Computed values

compound; symmetry; system; functional; remark; surface energy γ [J/m^2]
NaNbTe2; P6_3/mmc, no. 194; (0001) facet; r2SCAN+rVV10; may be polar; 0.85
Ge6AsTe6Br3; R3m, no. 160; (11-20) facet; r2SCAN+rVV10; -; 0.38
chalcopyrite copper iron sulfide; -; (112) facet; r²SCAN; may be polar; 0.74
Ti15O14N7; R3, no. 146; (0001) facet; r²SCAN; -; 0.42
CsBH4; F-43m; (001) surface, 10.8 Å film; LDA; doubtful: it includes the strain energy of another functional's geometry; 0.13
Ba4Si23; Pm-3n, no. 223; (210) facet; r²SCAN; -; 0.52
FeO; C2/m; (10-1) surface; r²SCAN; perhaps lowered by a distortion; 0.51
NaSn6Ge24MoTe32; Cm, no. 8; (110) facet; r2SCAN+rVV10; -; 0.36
Zr5Ru4Ni; P4/mmm; (110) surface, 9.1 Å film; r²SCAN; -; 2.05
rubidium aluminate; Fd-3m, no. 227; (110) facet; r²SCAN; -; 1.15
NiPd3S4; P42/m; (102) surface, no spin; r²SCAN; -; 1.06
Cd2RuCl6; C2/m, no. 12; (20-1) facet; r2SCAN+rVV10; -; 0.27
LaIrIn2; Cmcm; (010) surface; r²SCAN; -; 0.90
C17H9Cl2NO3Pb; P-1; (100) surface, ending in Cl over H; r2SCAN+rVV10; -; 0.19
KAlS2; C2/c, no. 15; (001) facet, 5.1 Å thick film; r²SCAN; doubtful: the cells may differ in a second way, such as a distortion that only some of them made, so their differences needn't come from the stated change; 0.33
ordered Hf0.8Zr0.2Fe; P4/mmm, no. 123; (110) facet, 8.8 Å thick film; MACE-MPA-0 (machine-learned potential); -; 1.91
ordered Cd0.5Hg0.5S; P3m1, no. 156; (11-20) facet, 6.2 Å thick film; PET-OMat-S (machine-learned potential); -; 0.24
ordered GaP0.75Sb0.25; I-42m, no. 121; (100) facet, 8.4 Å thick film; MACE-MPA-0 (machine-learned potential); doubtful: the cells may differ in a second way, such as a distortion that only some of them made, so their differences needn't come from the stated change; 0.90
BaZrIr; P4/nmm; (100) surface, 14.0 Å film; optB88-vdW; doubtful: it includes the strain energy of another functional's geometry; 1.12
InGa3(NO2)4(NO3)16; I-4; (110) surface; r2SCAN+rVV10; -; 0.18
lead metatantalate; Pnma, no. 62; (010) facet; r²SCAN; -; 0.79
MgScPt; Pnma, no. 62; (001) facet, 16.5 Å thick film; r²SCAN; -; 1.32
Hf2RuSi2; P4/mbm, no. 127; (100) facet, 12.5 Å thick film; HSE; doubtful: it includes the strain energy of another functional's geometry; 2.54
Be2MoO4; Pnma, no. 62; (011) facet; r²SCAN; -; 0.49